double perovskite Ca2MgTeO6 was studied in DFT-r2SCAN, where its one-dimensional rms displacement of Ca atoms at 0 K equals 0.048 Å, its one-dimensional rms displacement of Mg atoms at 0 K equals 0.049 Å, its one-dimensional rms displacement of Te atoms at 0 K equals 0.027 Å and its one-dimensional rms displacement of O atoms at 0 K equals 0.056 Å. SrVO3Cl (Pnma) was studied in DFT-r2SCAN, where its one-dimensional rms displacement of Sr atoms at 0 K equals 0.045 Å, its one-dimensional rms displacement of V atoms at 0 K equals 0.040 Å, its one-dimensional rms displacement of O atoms at 0 K equals 0.061 Å and its one-dimensional rms displacement of Cl atoms at 0 K equals 0.058 Å.